{"formula": "Ag5 Cl8 Cr1", "sg": "Cmmm", "xc": "r2SCAN+U shifted to the HSE06 gap", "static index of refraction (electronic only)": 1.95, "clamped-ion dielectric permittivity ε(∞)": 3.79, "refractive index n (λ = 589 nm)": 2.00, "Δn(λ → ∞)": 0.031, "birefringence Δn at 589 nm": 0.035, "direct absorption onset at α = 1 μm⁻¹ [eV]": 3.04}
{"formula": "ScSeAt", "sg": "Pmmn", "xc": "r2SCAN shifted to the HSE06 gap + spin-orbit coupling", "static index of refraction (electronic only)": 2.67, "clamped-ion dielectric permittivity ε(∞)": 7.12, "refractive index n (λ = 589 nm)": 3.32, "Δn(λ → ∞)": 0.232, "birefringence Δn at 589 nm": 0.606, "direct absorption onset at α = 1 μm⁻¹ [eV]": 1.80}
{"formula": "Au1 O1 Se1 Y1", "sg": "Cmme", "xc": "r2SCAN shifted to the HSE06 gap", "static index of refraction (electronic only)": 2.92, "clamped-ion dielectric permittivity ε(∞)": 8.53, "refractive index n (λ = 589 nm)": 3.62, "Δn(λ → ∞)": 0.176, "birefringence Δn at 589 nm": 1.292, "direct absorption onset at α = 1 μm⁻¹ [eV]": 1.95}
{"formula": "NaCd(BF4)F2", "sg": "C2", "xc": "r2SCAN shifted to the HSE06 gap", "static index of refraction (electronic only)": 1.40, "clamped-ion dielectric permittivity ε(∞)": 1.96, "refractive index n (λ = 589 nm)": 1.41, "Δn(λ → ∞)": 0.015, "birefringence Δn at 589 nm": 0.016, "V-number": 92}
{"formula": "Br1 F4 N1 O2", "sg": "Pnma", "xc": "r2SCAN+rVV10 shifted to the HSE06 gap", "static index of refraction (electronic only)": 1.79, "clamped-ion dielectric permittivity ε(∞)": 3.22, "refractive index n (λ = 589 nm)": 1.85, "Δn(λ → ∞)": 0.092, "birefringence Δn at 589 nm": 0.117, "V-number": 18}
{"formula": "K2 O6 Pt1 Tl2", "sg": "C2/m", "xc": "r2SCAN shifted to the HSE06 gap", "static index of refraction (electronic only)": 2.20, "clamped-ion dielectric permittivity ε(∞)": 4.85, "refractive index n (λ = 589 nm)": 2.34, "Δn(λ → ∞)": 0.351, "birefringence Δn at 589 nm": 0.456, "direct absorption onset at α = 1 μm⁻¹ [eV]": 2.98}
{"formula": "Br1 O1 Th1", "sg": "R-3m", "xc": "r2SCAN+rVV10 shifted to the HSE06 gap", "static index of refraction (electronic only)": 2.70, "clamped-ion dielectric permittivity ε(∞)": 7.27, "refractive index n (λ = 589 nm)": 2.70, "Δn(λ → ∞)": 0.262, "birefringence Δn at 589 nm": 1.477, "direct absorption onset at α = 1 μm⁻¹ [eV]": 1.44}
{"formula": "B2 In2 Mg1 O6", "sg": "P-1", "xc": "r2SCAN shifted to the HSE06 gap", "static index of refraction (electronic only)": 1.91, "clamped-ion dielectric permittivity ε(∞)": 3.64, "refractive index n (λ = 589 nm)": 1.96, "Δn(λ → ∞)": 0.199, "birefringence Δn at 589 nm": 0.238, "V-number": 21}
{"formula": "Cs1 O8 Re2 Tl1", "sg": "P-3m1", "xc": "r2SCAN+rVV10 shifted to the HSE06 gap", "static index of refraction (electronic only)": 1.77, "clamped-ion dielectric permittivity ε(∞)": 3.13, "refractive index n (λ = 589 nm)": 1.81, "Δn(λ → ∞)": 0.009, "birefringence Δn at 589 nm": 0.014, "V-number": 25}
{"formula": "Br1 I2 Sc1", "sg": "Immm", "xc": "r2SCAN+rVV10 shifted to the HSE06 gap", "static index of refraction (electronic only)": 2.21, "clamped-ion dielectric permittivity ε(∞)": 4.90, "refractive index n (λ = 589 nm)": 2.38, "Δn(λ → ∞)": 0.137, "birefringence Δn at 589 nm": 0.196, "direct absorption onset at α = 1 μm⁻¹ [eV]": 2.96}
{"formula": "C12H13NO3RuSi", "sg": "P-1", "xc": "r2SCAN+rVV10 shifted to the HSE06 gap", "static index of refraction (electronic only)": 1.83, "clamped-ion dielectric permittivity ε(∞)": 3.34, "refractive index n (λ = 589 nm)": 1.88, "Δn(λ → ∞)": 0.143, "birefringence Δn at 589 nm": 0.161, "V-number": 20}
{"formula": "Tb2S3", "sg": "Pnma", "xc": "r2SCAN shifted to the HSE06 gap", "static index of refraction (electronic only)": 2.66, "clamped-ion dielectric permittivity ε(∞)": 7.09, "refractive index n (λ = 589 nm)": 2.96, "Δn(λ → ∞)": 0.057, "birefringence Δn at 589 nm": 0.115, "direct absorption onset at α = 1 μm⁻¹ [eV]": 2.04}
{"formula": "In2 K2 O6 Pt1", "sg": "C2/m", "xc": "r2SCAN shifted to the HSE06 gap", "static index of refraction (electronic only)": 1.96, "clamped-ion dielectric permittivity ε(∞)": 3.85, "refractive index n (λ = 589 nm)": 2.02, "Δn(λ → ∞)": 0.173, "birefringence Δn at 589 nm": 0.198, "V-number": 25}
{"formula": "Rb2CaVCl6", "sg": "Fm-3m", "xc": "r2SCAN+U+rVV10 shifted to the HSE06 gap", "static index of refraction (electronic only)": 1.69, "clamped-ion dielectric permittivity ε(∞)": 2.84, "refractive index n (λ = 589 nm)": 1.71, "V-number": 45, "direct absorption onset at α = 1 μm⁻¹ [eV]": 5.24, "calculated absorption onset energy minus bandgap [eV]": 0.97}
{"formula": "Cr1 F8 Mn2 Na1", "sg": "Cmmm", "xc": "r2SCAN+U shifted to the HSE06 gap", "static index of refraction (electronic only)": 1.52, "clamped-ion dielectric permittivity ε(∞)": 2.30, "refractive index n (λ = 589 nm)": 1.54, "Δn(λ → ∞)": 0.030, "birefringence Δn at 589 nm": 0.034, "V-number": 35}
{"formula": "C18H14N2O4", "sg": "P-1", "xc": "r2SCAN+rVV10 shifted to the HSE06 gap", "static index of refraction (electronic only)": 1.84, "clamped-ion dielectric permittivity ε(∞)": 3.39, "refractive index n (λ = 589 nm)": 1.90, "Δn(λ → ∞)": 0.547, "birefringence Δn at 589 nm": 0.628, "V-number": 18}
{"formula": "Cs3VF6", "sg": "R-3m", "xc": "r2SCAN+U shifted to the HSE06 gap", "static index of refraction (electronic only)": 1.49, "clamped-ion dielectric permittivity ε(∞)": 2.22, "refractive index n (λ = 589 nm)": 1.50, "Δn(λ → ∞)": 0.005, "birefringence Δn at 589 nm": 0.005, "V-number": 79}
{"formula": "C16H12Cd3N2O16", "sg": "P-1", "xc": "r2SCAN+rVV10 shifted to the HSE06 gap", "static index of refraction (electronic only)": 1.77, "clamped-ion dielectric permittivity ε(∞)": 3.12, "refractive index n (λ = 589 nm)": 1.81, "Δn(λ → ∞)": 0.285, "birefringence Δn at 589 nm": 0.318, "V-number": 26}
{"formula": "At3 Br3 Zr2", "sg": "P-62m", "xc": "r2SCAN shifted to the HSE06 gap + spin-orbit coupling", "static index of refraction (electronic only)": 2.82, "clamped-ion dielectric permittivity ε(∞)": 7.92, "Δn(λ → ∞)": 1.374, "birefringence Δn at 589 nm": 0.842, "direct absorption onset at α = 1 μm⁻¹ [eV]": 1.09, "calculated absorption onset energy minus bandgap [eV]": 0.33}
{"formula": "brownmillerite Ca2Cr2O5", "xc": "r2SCAN+U shifted to the HSE06 gap", "static index of refraction (electronic only)": 2.05, "clamped-ion dielectric permittivity ε(∞)": 4.21, "refractive index n (λ = 589 nm)": 2.14, "Δn(λ → ∞)": 0.216, "birefringence Δn at 589 nm": 0.320, "direct absorption onset at α = 1 μm⁻¹ [eV]": 2.68}
{"formula": "Fr2KLuCl6", "sg": "Fm-3m", "xc": "r2SCAN+rVV10 shifted to the HSE06 gap", "static index of refraction (electronic only)": 1.68, "clamped-ion dielectric permittivity ε(∞)": 2.81, "refractive index n (λ = 589 nm)": 1.70, "V-number": 46, "direct absorption onset at α = 1 μm⁻¹ [eV]": 6.56, "calculated absorption onset energy minus bandgap [eV]": 0.12}
{"formula": "C18H16N4O", "sg": "C2/c", "xc": "r2SCAN+rVV10 shifted to the HSE06 gap", "static index of refraction (electronic only)": 1.86, "clamped-ion dielectric permittivity ε(∞)": 3.46, "refractive index n (λ = 589 nm)": 1.95, "Δn(λ → ∞)": 0.475, "birefringence Δn at 589 nm": 0.600, "V-number": 12}
{"formula": "In3GaP4", "sg": "P-43m", "xc": "r2SCAN shifted to the HSE06 gap", "static index of refraction (electronic only)": 3.03, "clamped-ion dielectric permittivity ε(∞)": 9.15, "refractive index n (λ = 589 nm)": 3.43, "direct absorption onset at α = 1 μm⁻¹ [eV]": 1.62, "calculated absorption onset energy minus bandgap [eV]": 0.04, "direct absorption onset at α = 10 μm⁻¹ [eV]": 2.71}
{"formula": "Cl2 Hg1 Sb2 Se2", "sg": "C2/m", "xc": "r2SCAN+rVV10 shifted to the HSE06 gap", "static index of refraction (electronic only)": 3.23, "clamped-ion dielectric permittivity ε(∞)": 10.4, "refractive index n (λ = 589 nm)": 3.29, "Δn(λ → ∞)": 0.709, "birefringence Δn at 589 nm": 0.378, "direct absorption onset at α = 1 μm⁻¹ [eV]": 1.15}